Computed values

Crystal & Space group & Functional & Mean voltage with Li down to 1.5 V by the RPA [V] \\
\hline
BaCu₂O₂ & I4₁/amd & the RPA on a reaction (on r2SCAN's orbitals) & 1.96 \\